Computed values

Sr2TeF2 [I4/mmm], mobile electrons by HSE06 + SOC -> Seebeck coefficient at 900 K (doping 1e+18 per cm³) -710 μV/K, Seebeck coefficient at 900 K (doping 1e+19 per cm³) -511 μV/K, Seebeck coefficient at 900 K (doping 1e+20 per cm³) -314 μV/K, Seebeck coefficient at 900 K (doping 1e+21 per cm³) -125 μV/K
Zn(HSO4)2 [P2_1/c], mobile electrons by r2SCAN + SOC -> Seebeck coefficient at 900 K (doping 1e+18 per cm³) -561 μV/K, Seebeck coefficient at 900 K (doping 1e+19 per cm³) -364 μV/K, Seebeck coefficient at 900 K (doping 1e+20 per cm³) -178 μV/K
Ba2P2TeO9 [P-1], holes by r2SCAN + SOC -> Seebeck coefficient at 900 K (doping 1e+18 per cm³) 763 μV/K, Seebeck coefficient at 900 K (doping 1e+19 per cm³) 565 μV/K, Seebeck coefficient at 900 K (doping 1e+20 per cm³) 366 μV/K, Seebeck coefficient at 900 K (doping 1e+21 per cm³) 167 μV/K
KLiTe [P4/nmm], positive charge carriers (holes) by r2SCAN + SOC -> Seebeck coefficient at 900 K (doping 1e+18 per cm³) 696 μV/K, Seebeck coefficient at 900 K (doping 1e+19 per cm³) 498 μV/K, Seebeck coefficient at 900 K (doping 1e+20 per cm³) 304 μV/K, Seebeck coefficient at 900 K (doping 1e+21 per cm³) 141 μV/K
BaIn2(P2O7)2 [C2/c], positive charge carriers (holes) by HSE06 + SOC (remark: The holes are so heavy that they may hop rather than move in bands, which the calculation assumes) -> Seebeck coefficient at 900 K (doping 1e+18 per cm³) 790 μV/K, Seebeck coefficient at 900 K (doping 1e+19 per cm³) 592 μV/K, Seebeck coefficient at 900 K (doping 1e+20 per cm³) 393 μV/K, Seebeck coefficient at 900 K (doping 1e+21 per cm³) 193 μV/K
spinel ZnIn2O4, positive charge carriers (holes) by r2SCAN + SOC (remark: The holes are so heavy that they may hop rather than move in bands, which the calculation assumes) -> Seebeck coefficient at 900 K (doping 1e+18 per cm³) 919 μV/K, Seebeck coefficient at 900 K (doping 1e+19 per cm³) 721 μV/K, Seebeck coefficient at 900 K (doping 1e+20 per cm³) 522 μV/K, Seebeck coefficient at 900 K (doping 1e+21 per cm³) 323 μV/K
Gd2S3-type Y2O3 [Pnma], electrons by HSE06 + SOC -> Seebeck coefficient at 900 K (doping 1e+18 per cm³) -582 μV/K, Seebeck coefficient at 900 K (doping 1e+19 per cm³) -385 μV/K, Seebeck coefficient at 900 K (doping 1e+20 per cm³) -196 μV/K, Seebeck coefficient at 900 K (doping 1e+21 per cm³) -57 μV/K
La6CrO12 [R-3], holes by r2SCAN + SOC (remark: The undoped crystal's own electrons and holes change the coefficient by 10 μV/K or more up to 10¹⁹ per cm³ at 900 K, and the second set's often at heavier doping and lower temperature too. Those values hang on the gap, and on giving electrons and holes the same relaxation time. r2SCAN usually makes a gap too narrow. HSE06 gives these bands a gap of 2.03 eV; The holes are so heavy that they may hop rather than move in bands, which the calculation assumes) -> Seebeck coefficient at 900 K (doping 1e+18 per cm³) 548 μV/K, Seebeck coefficient at 900 K (doping 1e+19 per cm³) 628 μV/K, Seebeck coefficient at 900 K (doping 1e+20 per cm³) 473 μV/K, Seebeck coefficient at 900 K (doping 1e+21 per cm³) 275 μV/K
Ca5SnTe6 [C2/m], positive charge carriers (holes) by HSE06 + SOC -> Seebeck coefficient at 900 K (doping 1e+18 per cm³) 744 μV/K, Seebeck coefficient at 900 K (doping 1e+19 per cm³) 545 μV/K, Seebeck coefficient at 900 K (doping 1e+20 per cm³) 348 μV/K, Seebeck coefficient at 900 K (doping 1e+21 per cm³) 151 μV/K
Ba2CaUO6 [P2_1/c], mobile electrons by HSE06 + SOC (remark: The electrons are so heavy that they may hop rather than move in bands, which the calculation assumes) -> Seebeck coefficient at 900 K (doping 1e+18 per cm³) -815 μV/K, Seebeck coefficient at 900 K (doping 1e+19 per cm³) -618 μV/K, Seebeck coefficient at 900 K (doping 1e+20 per cm³) -420 μV/K, Seebeck coefficient at 900 K (doping 1e+21 per cm³) -215 μV/K
Ca4In2N [I4_1/amd], positive charge carriers (holes) by HSE06 + SOC -> Seebeck coefficient at 900 K (doping 1e+18 per cm³) 22 μV/K, Seebeck coefficient at 900 K (doping 1e+19 per cm³) 22 μV/K, Seebeck coefficient at 900 K (doping 1e+20 per cm³) 21 μV/K, Seebeck coefficient at 900 K (doping 1e+21 per cm³) 19 μV/K
AlNb3(PO4)6 [R3], positive charge carriers (holes) by r2SCAN + SOC (remark: The holes are so heavy that they may hop rather than move in bands, which the calculation assumes) -> Seebeck coefficient at 900 K (doping 1e+18 per cm³) 819 μV/K, Seebeck coefficient at 900 K (doping 1e+19 per cm³) 620 μV/K, Seebeck coefficient at 900 K (doping 1e+20 per cm³) 422 μV/K, Seebeck coefficient at 900 K (doping 1e+21 per cm³) 222 μV/K